First-principles data

| formula | space group | system | method | remark | electron work function [eV] | experiment |
|---|---|---|---|---|---|---|
| Ag3Zn5 | Cmmm | (110) surface, ending in Ag over Zn | r2SCAN | - | 4.3 | - |
| half-Heusler NbCoSb | F-43m | (110) surface | r2SCAN | - | 4.3 | - |
| N1 Ti2 Zn1 | - | (10-10) surface slab, ~13 Å thick, outermost Ti replaced by Cr | HSE06 | doubtful | 3.4 | - |
| Ge1 Pd5 Ti1(001) surface | P4/mmm | - | r2SCAN | - | 5.0 | - |
| YCoNiSi2 | I-4m2 | (101) surface, ending in half a plane of Y over Co | r2SCAN | - | 3.3 | - |
| Al1 Co1 Ru1 Ti1(210) surface | F-43m | spin polarization neglected | PBEsol | - | 4.1 | - |
| Ni2 Se1 Te2(001) surface | P-1 | 9.9 Å thick film | HSEsol | - | 4.9 | - |
| Al3 Ru2 Zn1(110) surface | P4/mmm | 8.8 Å thick film | LDA | - | 4.9 | - |
| C5 N3 Zr8(10-11) surface | R-3m | terminated by a half-occupied layer of Zr, with C₂N₂ beneath | r2SCAN | - | 3.3 | - |
| Pt2Au | - | (0001) film, about 14 Å thick ({111} on the underlying cubic axes), with Ni for the outermost Pt | HSE06 | doubtful | 4.1 | - |
| Cu2 Eu3 P4 Zn2(10-11) surface | P-3m1 | terminated by Eu (out of EuP), with Cu, P (out of EuP) and P beneath | r2SCAN | - | 2.7 | - |
| Pd2Hg2Al | Cmmm | (131) surface | r2SCAN | - | 4.3 | - |
| Mn1 Zn2(105) surface | I4/mmm | - | r2SCAN | - | 4.2 | - |
| Laves phase U2Fe3Ge | P63/mmc | (10-10) surface, ending in 2 Fe over U2Fe | r2SCAN | - | 3.7 | - |
| Sc4Ir3Zn | R-3m | (0001) surface, ending in Zn over Sc | r2SCAN | - | 3.8 | - |
| Al3 Ni1 Y10(10-11) surface | P6₃/mmc | terminated by 2 Y, with 2 Y and 3 Y beneath | r2SCAN | - | 2.9 | - |
| La1 Ni2 Zn3(101) surface | Pnma | spin polarization neglected | r2SCAN | - | 3.2 | - |
| Mg1 Pt2 Ti2(100) surface | P4/mbm | 11.3 Å thick film | HSE12s | - | 4.1 | - |
| Al1 Ba1 Mg1 Zn2(101) surface | I-4m2 | terminated by a half-occupied layer of Ba, with Al beneath | r2SCAN | - | 2.5 | - |
| Ba1 Pb1(110) surface | Cmcm | Ba-terminated, with Pb beneath | r2SCAN | - | 1.7 | - |
| PdAu2Cu2Zn2 | - | (001) film, about 12 Å thick (on the ordered crystal's own axes), with Ag for the outermost Au | PBEsol | - | 4.0 | - |
| Al1 Ir3 Pr2(10-11) surface | P6₃/mmc | - | PBEsol | - | 3.1 | - |
| Sc2AsS | R-3m | (0001) surface, ending in half a plane of S over Sc | r2SCAN | - | 4.4 | - |
| α-YAl₃(20-21) surface | - | - | r2SCAN | - | 4.0 | - |
| Gd1 Hg3(30-31) surface | P6₃/mmc | - | PBEsol | - | 3.8 | - |
| Co1 Hf5 Ru4(110) surface | P4/mmm | 6.8 Å thick film | HSE06 | - | 4.4 | - |
| Au2 Gd1 Si2(001) surface | I4/mmm | terminated by 2 Au, with Si beneath | r2SCAN | - | 4.4 | - |
| Ge3 Pt1 Sr1(100) surface | I4mm | Ge3 Pt1 Sr1-terminated, with Ge3 Pt1 Sr1 beneath | r2SCAN | - | 3.9 | - |
| N2 W1 Y1(001) surface | Pnma | 5.2 Å thick film | PBEsol | - | 4.4 | - |
| epsilon1-Cu₃Ge(011) surface | - | - | r2SCAN | - | 4.6 | Cu3Ge (ε1, orthorhombic, Pmmn): work function 4.47 eV (film, epitaxial on c-plane sapphire, average, calibrated against HOPG, KPFM) |
| Ba1 Ca1 Zn1(101) surface | P4/nmm | 11.1 Å thick film | r2SCAN | - | 2.8 | - |
| VRh | Cmmm | (010) surface, ending in Rh over 2 V | r2SCAN | - | 4.4 | - |